Computed values

According to r2SCAN meta-GGA, BaCa2LaPt in P4/mmm has an unscreened Drude plasma frequency ħω_p of 2.56 eV, a lowest principal unscreened plasma frequency of 2.40 eV, an energy of the lowest plasmon mode of 9.99 eV, a −Re(ε)/Im(ε) at a wavelength of 633 nm of 0.22, a solar absorptance of an opaque sample of 45 % and a visible light transmittance of a 10 nm film of 38 %.
According to r2SCAN meta-GGA, RhPd5Al6 in Cmmm has an unscreened Drude plasma frequency ħω_p of 6.82 eV, a lowest principal unscreened plasma frequency of 6.65 eV, an energy of the lowest plasmon mode of 18.95 eV, a −Re(ε)/Im(ε) at a wavelength of 633 nm of 2.3, a solar absorptance of an opaque sample of 28 % and a visible light transmittance of a 10 nm film of 67 %.
According to r2SCAN meta-GGA, Ca3Zn2Sn3 in Cmcm has an unscreened Drude plasma frequency ħω_p of 1.65 eV, a lowest principal unscreened plasma frequency of 1.32 eV, an energy of the lowest plasmon mode of 12.70 eV, a solar absorptance of an opaque sample of 46 %, a visible light transmittance of a 10 nm film of 17 % and a hyperbolic bandwidth of 0.00 eV.
At the r2SCAN meta-GGA level, Sc3PdZn3Ge2 in P-62m shows an unscreened Drude plasma frequency ħω_p of 2.93 eV, a lowest principal unscreened plasma frequency of 2.54 eV, an energy of the lowest plasmon mode of 14.80 eV, a solar absorptance of an opaque sample of 49 %, a visible light transmittance of a 10 nm film of 25 % and a hyperbolic bandwidth of 0.01 eV.
At the r2SCAN meta-GGA level, Ca2RhSn6 in Amm2 shows an unscreened Drude plasma frequency ħω_p of 4.43 eV, a lowest principal unscreened plasma frequency of 2.67 eV, an energy of the lowest plasmon mode of 13.06 eV, a −Re(ε)/Im(ε) at a wavelength of 633 nm of 0.19, a solar absorptance of an opaque sample of 37 % and a visible light transmittance of a 10 nm film of 29 %.
At the r2SCAN meta-GGA level, YPt3Ga2 in P63/mmc shows an unscreened Drude plasma frequency ħω_p of 5.28 eV, a lowest principal unscreened plasma frequency of 4.43 eV, an energy of the lowest plasmon mode of 13.85 eV, a −Re(ε)/Im(ε) at a wavelength of 633 nm of 0.44, a solar absorptance of an opaque sample of 40 % and a visible light transmittance of a 10 nm film of 44 %.
At the r2SCAN meta-GGA level, Zr2NbCu in P4/mmm shows an unscreened Drude plasma frequency ħω_p of 5.23 eV, a lowest principal unscreened plasma frequency of 4.49 eV, an energy of the lowest plasmon mode of 11.09 eV, a −Re(ε)/Im(ε) at a wavelength of 633 nm of 0.31, a solar absorptance of an opaque sample of 35 % and a visible light transmittance of a 10 nm film of 25 %.
At the r2SCAN meta-GGA level, Pd3GaSb in P21/m shows an unscreened Drude plasma frequency ħω_p of 4.65 eV, a lowest principal unscreened plasma frequency of 3.71 eV, an energy of the lowest plasmon mode of 14.28 eV, a −Re(ε)/Im(ε) at a wavelength of 633 nm of 0.34, a solar absorptance of an opaque sample of 37 % and a visible light transmittance of a 10 nm film of 27 %.
At the r2SCAN meta-GGA level, Mg5Ag5Ga2 in C2/m shows an unscreened Drude plasma frequency ħω_p of 6.21 eV, a lowest principal unscreened plasma frequency of 5.57 eV, an energy of the lowest plasmon mode of 9.85 eV, a −Re(ε)/Im(ε) at a wavelength of 633 nm of 0.87, a solar absorptance of an opaque sample of 23 % and a visible light transmittance of a 10 nm film of 19 %.
According to r2SCAN meta-GGA, Sr2ZnGa in P4/mmm has an unscreened Drude plasma frequency ħω_p of 4.65 eV, a lowest principal unscreened plasma frequency of 4.00 eV, an energy of the lowest plasmon mode of 10.34 eV, a −Re(ε)/Im(ε) at a wavelength of 633 nm of 0.53, a solar absorptance of an opaque sample of 32 % and a visible light transmittance of a 10 nm film of 34 %.
At the r2SCAN meta-GGA level, Li2PtP in R3m shows an unscreened Drude plasma frequency ħω_p of 5.90 eV, a lowest principal unscreened plasma frequency of 1.37 eV, an energy of the lowest plasmon mode of 17.89 eV, an interband absorption onset energy of 0.80 eV, a −Re(ε)/Im(ε) at a wavelength of 633 nm of 0.79 and a solar absorptance of an opaque sample of 47 %.
At the r2SCAN meta-GGA level, Y3Au4In2 in Amm2 shows an unscreened Drude plasma frequency ħω_p of 3.63 eV, a lowest principal unscreened plasma frequency of 2.51 eV, an energy of the lowest plasmon mode of 11.72 eV, a −Re(ε)/Im(ε) at a wavelength of 633 nm of 0.11, a solar absorptance of an opaque sample of 42 % and a visible light transmittance of a 10 nm film of 25 %.
According to r2SCAN meta-GGA, copper diselenide in P63/mmc has an unscreened Drude plasma frequency ħω_p of 4.28 eV, a lowest principal unscreened plasma frequency of 3.98 eV, an energy of the lowest plasmon mode of 16.45 eV, a solar absorptance of an opaque sample of 48 % and a hyperbolic bandwidth of 0.00 eV. In the lab, CuSe2 (phase not stated) shows a plasma energy of 5.4 eV (approximate, free-carrier part with interband transitions removed, reflectivity Drude-oscillator fit).
According to r2SCAN meta-GGA, TiV2Ir in F-43m has an unscreened Drude plasma frequency ħω_p of 4.26 eV, an energy of the lowest plasmon mode of 13.58 eV, a solar absorptance of an opaque sample of 39 %, a visible light transmittance of a 10 nm film of 14 % and an average imaginary part of the interband relative permittivity (800–2500 nm) of 41.
According to r2SCAN meta-GGA, ScTiGa2 in P4/mmm has an unscreened Drude plasma frequency ħω_p of 4.34 eV, a lowest principal unscreened plasma frequency of 3.85 eV, an energy of the lowest plasmon mode of 14.74 eV, a solar absorptance of an opaque sample of 47 %, a visible light transmittance of a 10 nm film of 25 % and a hyperbolic bandwidth of 0.00 eV.
According to r2SCAN meta-GGA, Yb2In3Ga in P3m1 has an unscreened Drude plasma frequency ħω_p of 2.43 eV, a lowest principal unscreened plasma frequency of 1.65 eV, an energy of the lowest plasmon mode of 12.05 eV, a solar absorptance of an opaque sample of 43 %, a visible light transmittance of a 10 nm film of 10 % and a hyperbolic bandwidth of 0.00 eV.